Q: What does DFT (r2SCAN) give for a Pd3Mo electrode on ZrO2 (remark: a learned potential made the glass; this method failed a lab check: effective work function on HfO₂)?
A: The effective work function is 4.607 eV.

Q: What does DFT (r2SCAN) give for an Ir3Ru electrode on SiO2 (remark: a learned potential made the glass)?
A: The effective work function is 4.649 eV, the work function of the parted electrode is 4.987 eV and the unrelaxed work of separation is 0.633 J/m².

Task: estimate the DFT (r2SCAN) result for a largely disordered PtZr electrode on ZrO2 (remark: a learned potential made the glass; this method failed its lab check).
Answer: effective work function 3.975 eV

Q: What does DFT (r2SCAN) give for a Ga3Ir electrode on HfO2 (remark: a learned potential made the glass; this method failed a lab check: effective work function on HfO₂)?
A: The effective work function is 3.816 eV.